We ran r2SCAN+D4 on P2NCl7 in C2/c and found that its conventional cell volume (Z = 4) is 1104 Å³ and its volume per atom is 27.59 Å³. We ran r2SCAN+U on CoSbF5 in C2/c and found that its conventional cell volume is 374.9 Å³ and its number of atoms in the cell is 28. When trigonal tin silicide (SnSi<sub>7</sub>) in #156 is calculated with PET-OMat-S (machine-learned potential), the conventional cell volume (8 atoms) is 176.8 Å³. When Rh2InSn3 in Cmmm is calculated with r2SCAN meta-GGA, the conventional cell volume (24 atoms) is 473.0 Å³. When orthorhombic lanthanum hafnium germanide (LaHfGe) in #69 is calculated with HSE06 hybrid DFT, the conventional cell volume (24 atoms) is 609.6 Å³. When cubic vanadium molybdenum carbide (V<sub>3</sub>MoC<sub>4</sub>) in #221 is calculated with r2SCAN meta-GGA, the conventional cell volume is 74.56 Å³ and the number of formula units Z is 1. When trigonal WTiCN in #164 is calculated with SevenNet-l3i5 (machine-learned potential), the conventional cell volume is 81.62 Å³ and the number of atoms in the cell is 8. We ran SevenNet-0 (machine-learned potential) on monoclinic manganese iron boride (MnFeB<sub>8</sub>) in #10 and found that its conventional cell volume is 72.06 Å³, its number of formula units Z is 1 and its volume per atom is 7.206 Å³. We ran GGA-PBE on orthorhombic ZrSi<sub>2</sub>O<sub>6</sub> in #21 and found that its conventional cell volume (Z = 2) is 314.0 Å³. When PtAl4 in R-3m is calculated with PET-OMat-S (machine-learned potential), the conventional cell volume (hexagonal axes, Z = 3) is 241.2 Å³. We ran PET-OMat-S (machine-learned potential) on BaNi3 in P63/mmc and found that its conventional cell volume (8 atoms) is 157.3 Å³. When tetragonal Al<sub>2</sub>SbBi in #115 is calculated with PET-OMat-S (machine-learned potential), the conventional cell volume is 127.2 Å³ and the number of formula units Z is 1. When orthorhombic rubidium palladium oxide (Rb<sub>2</sub>PdO<sub>2</sub>) in #36 is calculated with GGA-PBEsol, the conventional cell volume is 359.0 Å³ and the number of atoms in the cell is 20. We ran r2SCAN+rVV10 on Zn2Sn2As3P in C2 and found that its conventional cell volume is 388.3 Å³, its number of formula units Z is 2 and its volume per atom is 24.27 Å³. We ran GGA-PBEsol on monoclinic aluminum zirconium tantalum nitride (Al<sub>2</sub>ZrTaN<sub>4</sub>) in #10 and found that its conventional cell volume is 78.04 Å³ and its number of formula units Z is 1. We ran DFT-LDA on orthorhombic lithium magnesium aluminum oxide (LiMgAlO<sub>3</sub>) in #44 and found that its conventional cell volume is 97.41 Å³, its number of atoms in the cell is 12 and its volume per atom is 8.117 Å³.